[DFT-r2SCAN] Gd1 Na1 Os3 Si3 (space group P4/nmm): density = 9.83 g/cm³, energy above competing phases = 84 meV/atom, cohesive energy = 5.92 eV/atom, states at Fermi level = 0.26 per eV per atom
[DFT-r2SCAN] Al6Ge (space group P-4m2): density = 3.28 g/cm³, energy above competing phases = 18 meV/atom, cohesive energy = 3.61 eV/atom, states at Fermi level = 0.33 per eV per atom
[r2SCAN+rVV10] C2 Cl10 K1 La5 (space group P21/c): density = 3.89 g/cm³, energy above competing phases = -7 meV/atom, cohesive energy = 5.17 eV/atom
[DFT-r2SCAN] Ag1 Cd1 Ga1 Te3 (space group Cc): density = 5.78 g/cm³, energy above competing phases = 15 meV/atom, cohesive energy = 2.67 eV/atom
[r2SCAN+rVV10] amorphous Sn52Ga20W19Zn9 oxide (remark: a learned potential made the glass): density = 6.243 g/cm³, Young's modulus = 99.728 GPa, mean coordination of the cations = 5.289, mean bond length = 1.982 Å, formation energy = -1.881 eV/atom
[r2SCAN+rVV10] AlSiP3 (space group Pnma): density = 2.78 g/cm³, energy above competing phases = 6 meV/atom, cohesive energy = 4.23 eV/atom
[r2SCAN+rVV10] a-GePSe (atomic ratio Ge:P:Se = 15:12:73) (remark: a learned potential made the glass): density = 4.04 g/cm³
[DFT-r2SCAN] Al1 Ni2 (space group Pnma): density = 7.124 g/cm³, mean distance to the nearest neighbour = 2.415 Å, lattice constant a = 4.935 Å, lattice constant b = 3.728 Å, lattice constant c = 7.317 Å, mean distance from the Ni site to its 13 nearest neighbours = 2.566 Å
[DFT-r2SCAN] NbMo2Al (space group Fm-3m): density = 8.14 g/cm³, energy above competing phases = 234 meV/atom, cohesive energy = 5.37 eV/atom, states at Fermi level = 0.84 per eV per atom
[r2SCAN+U] Gd2 O15 W4 (space group P21/c): density = 6.24 g/cm³, energy above competing phases = 28 meV/atom
[r2SCAN+U] Al1 La2 O6 V1 (space group C2/m): density = 6.50 g/cm³, energy above competing phases = 9 meV/atom
[r2SCAN+rVV10] a-Zr20.6Hf8.2Sr6.8O64.4 (remark: a learned potential made the glass): density = 6.211 g/cm³, Young's modulus = 117.534 GPa, mean coordination of the cations = 6.567, mean bond length = 2.229 Å, formation energy = -3.635 eV/atom